Within DFT-r2SCAN, Ti6Ni7Ga16 (Fm-3m) is found to have an ε″ (interband, 3 eV) of 10 and an ε″ (interband, 5 eV) of 15.
Within DFT-r2SCAN, La3Ni3Si7 (Amm2, no. 38) is found to have an ε″ (interband, 0.5 eV) of 72, an ε″ (interband, 0.75 eV) of 39, an ε″ (interband, 1 eV) of 34, an ε″ (interband, 1.25 eV) of 33, an ε″ (interband, 1.5 eV) of 29 and an ε″ (interband, 2 eV) of 20.
Zr3NiRu2Ga3 (P-62m, no. 189) was studied in DFT-r2SCAN, where its ε″ (interband, 3 eV) equals 19 and its ε″ (interband, 5 eV) equals 12.
Nb3V3Rh2 (Pmm2) was studied in DFT-r2SCAN, where its ε″ (interband, 0.5 eV) equals 111, its ε″ (interband, 0.75 eV) equals 86, its ε″ (interband, 1 eV) equals 62, its ε″ (interband, 1.25 eV) equals 57, its ε″ (interband, 1.5 eV) equals 56 and its ε″ (interband, 2 eV) equals 41.
Within r2SCAN+rVV10, Bi3AsSe2 (C2/c, no. 15) is found to have an ε″ (interband, 0.5 eV) of 106, an ε″ (interband, 0.75 eV) of 50, an ε″ (interband, 1 eV) of 24, an ε″ (interband, 1.25 eV) of 14, an ε″ (interband, 1.5 eV) of 24 and an ε″ (interband, 2 eV) of 39.
Within DFT-r2SCAN, La2MgNi4Ge3 (P-4m2, no. 115) is found to have an ε″ (interband, 0.5 eV) of 95, an ε″ (interband, 0.75 eV) of 38, an ε″ (interband, 1 eV) of 25, an ε″ (interband, 1.25 eV) of 17, an ε″ (interband, 1.5 eV) of 17 and an ε″ (interband, 2 eV) of 15.
Zr2PtGe (P21/m, no. 11) was studied in DFT-r2SCAN, where its ε″ (interband, 0.5 eV) equals 61, its ε″ (interband, 0.75 eV) equals 31, its ε″ (interband, 1 eV) equals 30, its ε″ (interband, 1.25 eV) equals 24, its ε″ (interband, 1.5 eV) equals 20 and its ε″ (interband, 2 eV) equals 15.
Within DFT-r2SCAN, YAg2Al (Fm-3m, no. 225) is found to have an ε″ (interband, 0.5 eV) of 15, an ε″ (interband, 0.75 eV) of 16, an ε″ (interband, 1 eV) of 26, an ε″ (interband, 1.25 eV) of 23, an ε″ (interband, 1.5 eV) of 19 and an ε″ (interband, 2 eV) of 20.
Within DFT-r2SCAN, SrScIn2 (P4/mmm, no. 123) is found to have an ε″ (interband, 3 eV) of 10 and an ε″ (interband, 5 eV) of 6.4.
Within DFT-r2SCAN, Mg2Ni3Sn3 (P63/mcm, no. 193) is found to have an ε″ (interband, 3 eV) of 14 and an ε″ (interband, 5 eV) of 7.0.
Within DFT-r2SCAN, Zr5Au4In (P4/mmm, no. 123) is found to have an ε″ (interband, 0.5 eV) of 72, an ε″ (interband, 0.75 eV) of 47, an ε″ (interband, 1 eV) of 32, an ε″ (interband, 1.25 eV) of 22, an ε″ (interband, 1.5 eV) of 14 and an ε″ (interband, 2 eV) of 11.
Within DFT-r2SCAN, Ba2Pt4AgAs3 (P-4m2, no. 115) is found to have an ε″ (interband, 3 eV) of 8.9 and an ε″ (interband, 5 eV) of 6.4.
BaSrCuAl (R3m, no. 160) was studied in r2SCAN+rVV10, where its ε″ (interband, 3 eV) equals 2.8 and its ε″ (interband, 5 eV) equals 2.6.
Ca2Mn2Si2C (I4/mmm, no. 139) was studied in r2SCAN+rVV10, where its ε″ (interband, 3 eV) equals 11 and its ε″ (interband, 5 eV) equals 6.6.
Y2Pd3 (Cmce) was studied in DFT-r2SCAN, where its ε″ (interband, 0.5 eV) equals 61, its ε″ (interband, 0.75 eV) equals 45, its ε″ (interband, 1 eV) equals 34, its ε″ (interband, 1.25 eV) equals 22, its ε″ (interband, 1.5 eV) equals 18 and its ε″ (interband, 2 eV) equals 15.
CeCrOS2 (C2/m, no. 12) was studied in DFT-r2SCAN, where its ε″ (interband, 3 eV) equals 5.1 and its ε″ (interband, 5 eV) equals 6.9.